{"compound": "Ta2O5", "space_group": "C2", "system": "holes", "method": "r²SCAN + SOC", "Seebeck coefficient at 600 K and a carrier concentration of 1e+18 cm⁻³ [μV K⁻¹]": 692, "Seebeck coefficient at 600 K and a carrier concentration of 1e+19 cm⁻³ [μV K⁻¹]": 495, "Seebeck coefficient at 600 K and a carrier concentration of 1e+20 cm⁻³ [μV K⁻¹]": 304, "Seebeck coefficient at 600 K and a carrier concentration of 1e+21 cm⁻³ [μV K⁻¹]": 152}
{"compound": "orthorhombic indium(III) telluride", "space_group": "#44", "system": "negative charge carriers (e⁻)", "method": "HSE06 + SOC", "Seebeck coefficient at 600 K and a carrier concentration of 1e+18 cm⁻³ [μV K⁻¹]": -356, "Seebeck coefficient at 600 K and a carrier concentration of 1e+19 cm⁻³ [μV K⁻¹]": -202, "Seebeck coefficient at 600 K and a carrier concentration of 1e+20 cm⁻³ [μV K⁻¹]": -155}
{"compound": "orthorhombic NaLi2AsO4", "space_group": "#31", "system": "valence-band holes", "method": "r²SCAN + SOC", "remark": "The holes are so heavy that they may hop rather than move in bands, which the calculation assumes", "Seebeck coefficient at 600 K and a carrier concentration of 1e+18 cm⁻³ [μV K⁻¹]": 852, "Seebeck coefficient at 600 K and a carrier concentration of 1e+19 cm⁻³ [μV K⁻¹]": 654, "Seebeck coefficient at 600 K and a carrier concentration of 1e+20 cm⁻³ [μV K⁻¹]": 456, "Seebeck coefficient at 600 K and a carrier concentration of 1e+21 cm⁻³ [μV K⁻¹]": 264}
{"compound": "rhombohedral RhBO3", "space_group": "#167", "system": "negative charge carriers (e⁻)", "method": "HSE06 + SOC", "Seebeck coefficient at 600 K and a carrier concentration of 1e+18 cm⁻³ [μV K⁻¹]": -782, "Seebeck coefficient at 600 K and a carrier concentration of 1e+19 cm⁻³ [μV K⁻¹]": -584, "Seebeck coefficient at 600 K and a carrier concentration of 1e+20 cm⁻³ [μV K⁻¹]": -388, "Seebeck coefficient at 600 K and a carrier concentration of 1e+21 cm⁻³ [μV K⁻¹]": -204}
{"compound": "triclinic Au3ScO6", "space_group": "#2", "system": "valence-band holes", "method": "HSE06 + SOC", "Seebeck coefficient at 600 K and a carrier concentration of 1e+18 cm⁻³ [μV K⁻¹]": 707, "Seebeck coefficient at 600 K and a carrier concentration of 1e+19 cm⁻³ [μV K⁻¹]": 509, "Seebeck coefficient at 600 K and a carrier concentration of 1e+20 cm⁻³ [μV K⁻¹]": 316, "Seebeck coefficient at 600 K and a carrier concentration of 1e+21 cm⁻³ [μV K⁻¹]": 156}
{"compound": "triclinic C6H16N2O10Te2V2", "space_group": "#2", "system": "valence-band holes", "method": "r²SCAN + SOC", "Seebeck coefficient at 600 K and a carrier concentration of 1e+18 cm⁻³ [μV K⁻¹]": 697, "Seebeck coefficient at 600 K and a carrier concentration of 1e+19 cm⁻³ [μV K⁻¹]": 499, "Seebeck coefficient at 600 K and a carrier concentration of 1e+20 cm⁻³ [μV K⁻¹]": 301, "Seebeck coefficient at 600 K and a carrier concentration of 1e+21 cm⁻³ [μV K⁻¹]": 104}
{"compound": "rhombohedral Ga7S10", "space_group": "#155", "system": "negative charge carriers (e⁻)", "method": "HSE06 + SOC", "Seebeck coefficient at 600 K and a carrier concentration of 1e+18 cm⁻³ [μV K⁻¹]": -668, "Seebeck coefficient at 600 K and a carrier concentration of 1e+19 cm⁻³ [μV K⁻¹]": -469, "Seebeck coefficient at 600 K and a carrier concentration of 1e+20 cm⁻³ [μV K⁻¹]": -273, "Seebeck coefficient at 600 K and a carrier concentration of 1e+21 cm⁻³ [μV K⁻¹]": -89}
{"compound": "trigonal Ba3HfTi2O9", "space_group": "#164", "system": "valence-band holes", "method": "HSE06 + SOC", "Seebeck coefficient at 600 K and a carrier concentration of 1e+18 cm⁻³ [μV K⁻¹]": 811, "Seebeck coefficient at 600 K and a carrier concentration of 1e+19 cm⁻³ [μV K⁻¹]": 613, "Seebeck coefficient at 600 K and a carrier concentration of 1e+20 cm⁻³ [μV K⁻¹]": 415, "Seebeck coefficient at 600 K and a carrier concentration of 1e+21 cm⁻³ [μV K⁻¹]": 218}
{"compound": "orthorhombic AuP", "space_group": "#74", "system": "valence-band holes", "method": "HSE06 + SOC", "Seebeck coefficient at 600 K and a carrier concentration of 1e+18 cm⁻³ [μV K⁻¹]": 724, "Seebeck coefficient at 600 K and a carrier concentration of 1e+19 cm⁻³ [μV K⁻¹]": 525, "Seebeck coefficient at 600 K and a carrier concentration of 1e+20 cm⁻³ [μV K⁻¹]": 327, "Seebeck coefficient at 600 K and a carrier concentration of 1e+21 cm⁻³ [μV K⁻¹]": 135}
{"compound": "tetragonal strontium trisulfide", "space_group": "#113", "system": "negative charge carriers (e⁻)", "method": "HSE06 + SOC", "Seebeck coefficient at 600 K and a carrier concentration of 1e+18 cm⁻³ [μV K⁻¹]": -626, "Seebeck coefficient at 600 K and a carrier concentration of 1e+19 cm⁻³ [μV K⁻¹]": -429, "Seebeck coefficient at 600 K and a carrier concentration of 1e+20 cm⁻³ [μV K⁻¹]": -245, "Seebeck coefficient at 600 K and a carrier concentration of 1e+21 cm⁻³ [μV K⁻¹]": -116}
{"compound": "trigonal AgZnInF6", "space_group": "#163", "system": "valence-band holes", "method": "r²SCAN + SOC", "remark": "The holes are so heavy that they may hop rather than move in bands, which the calculation assumes", "Seebeck coefficient at 600 K and a carrier concentration of 1e+18 cm⁻³ [μV K⁻¹]": 848, "Seebeck coefficient at 600 K and a carrier concentration of 1e+19 cm⁻³ [μV K⁻¹]": 649, "Seebeck coefficient at 600 K and a carrier concentration of 1e+20 cm⁻³ [μV K⁻¹]": 451, "Seebeck coefficient at 600 K and a carrier concentration of 1e+21 cm⁻³ [μV K⁻¹]": 251}
{"compound": "tetragonal PdB2O4", "space_group": "#122", "system": "negative charge carriers (e⁻)", "method": "HSE06 + SOC", "Seebeck coefficient at 600 K and a carrier concentration of 1e+18 cm⁻³ [μV K⁻¹]": -644, "Seebeck coefficient at 600 K and a carrier concentration of 1e+19 cm⁻³ [μV K⁻¹]": -446, "Seebeck coefficient at 600 K and a carrier concentration of 1e+20 cm⁻³ [μV K⁻¹]": -253, "Seebeck coefficient at 600 K and a carrier concentration of 1e+21 cm⁻³ [μV K⁻¹]": -87}
{"compound": "tetragonal Mg2CdZnSe4", "space_group": "#121", "system": "valence-band holes", "method": "r²SCAN + SOC", "Seebeck coefficient at 600 K and a carrier concentration of 1e+18 cm⁻³ [μV K⁻¹]": 659, "Seebeck coefficient at 600 K and a carrier concentration of 1e+19 cm⁻³ [μV K⁻¹]": 461, "Seebeck coefficient at 600 K and a carrier concentration of 1e+20 cm⁻³ [μV K⁻¹]": 269, "Seebeck coefficient at 600 K and a carrier concentration of 1e+21 cm⁻³ [μV K⁻¹]": 115}
{"compound": "monoclinic BaLaGaS4", "space_group": "#11", "system": "negative charge carriers (e⁻)", "method": "r²SCAN + SOC", "Seebeck coefficient at 600 K and a carrier concentration of 1e+18 cm⁻³ [μV K⁻¹]": -537, "Seebeck coefficient at 600 K and a carrier concentration of 1e+19 cm⁻³ [μV K⁻¹]": -340, "Seebeck coefficient at 600 K and a carrier concentration of 1e+20 cm⁻³ [μV K⁻¹]": -156, "Seebeck coefficient at 600 K and a carrier concentration of 1e+21 cm⁻³ [μV K⁻¹]": -39}
{"compound": "cubic Ba2HfSnO6", "space_group": "#225", "system": "valence-band holes", "method": "HSE06 + SOC", "Seebeck coefficient at 600 K and a carrier concentration of 1e+18 cm⁻³ [μV K⁻¹]": 807, "Seebeck coefficient at 600 K and a carrier concentration of 1e+19 cm⁻³ [μV K⁻¹]": 608, "Seebeck coefficient at 600 K and a carrier concentration of 1e+20 cm⁻³ [μV K⁻¹]": 410, "Seebeck coefficient at 600 K and a carrier concentration of 1e+21 cm⁻³ [μV K⁻¹]": 214}
{"compound": "ZnGe2F6", "space_group": "C2/c", "system": "electrons", "method": "HSE06 + SOC", "Seebeck coefficient at 600 K and a carrier concentration of 1e+18 cm⁻³ [μV K⁻¹]": -789, "Seebeck coefficient at 600 K and a carrier concentration of 1e+19 cm⁻³ [μV K⁻¹]": -591, "Seebeck coefficient at 600 K and a carrier concentration of 1e+20 cm⁻³ [μV K⁻¹]": -392, "Seebeck coefficient at 600 K and a carrier concentration of 1e+21 cm⁻³ [μV K⁻¹]": -194}